DFT results

compound  symmetry  method  remark  formation energy from the elements [eV atom⁻¹]
W3SnS3Se5  #156  MACE-MPA-0 (machine-learned potential)  doubtful: it includes the strain energy of another functional's geometry  -0.42
Sn2SiS4  Cm  r²SCAN+rVV10  -  -0.52
NiCaN2  #38  r²SCAN  -  -0.36
Ga3ZnMg  #11  r²SCAN  -  -0.01
C4H3RuO4P  #9  GGA-PBEsol  doubtful: it includes the strain energy of another functional's geometry  -0.44
Pu3K3TeS8  #166  r²SCAN+rVV10  -  -1.57
La2HgO2  I4/mmm  r²SCAN  -  -2.67
In3Ga2  C2/c  r²SCAN  -  0.05
barium iridate  #221  LDA  -  -1.87
AlRbS2  #40  HSE  -  -1.42
CaPdO3  P21/m  r²SCAN  -  -1.69
Cr7Mo6  #166  GGA-PBEsol  -  0.09
PbCoCu2Se4  #121  PET-OMat-S (machine-learned potential)  -  -0.20
RhFeCaC2  #119  r²SCAN  -  0.12
Al4PdFe3  #10  r²SCAN  -  -0.38
SnPd2IrSc4  #166  r²SCAN  -  -0.91